## tetragonal Bi₂Cd (space group I4₁22, no. 98)
DFT-r2SCAN results
unit cell volume: 419.7 Å³
number of atoms in the cell: 12
volume per atom: 34.97 Å³